Simulation summary

When LuYAg6 (R-3m) is calculated with PBEsol, the unit cell volume (hexagonal axes, 24 atoms) is 460.3 Å³. When Mg1 Ni2 O4 (I4_1/amd) is calculated with r2SCAN+U, the unit cell volume (28 atoms) is 278.9 Å³. We ran r2SCAN on wurtzite BAs (P63mc) and found that its unit cell volume (Z = 2) is 54.77 Å³. We ran PET-MAD-S 1.6 (machine-learned potential) on Ba1 Se2 Te1 (P4mm) and found that its unit cell volume (4 atoms) is 127.0 Å³ and its volume per atom is 31.75 Å³.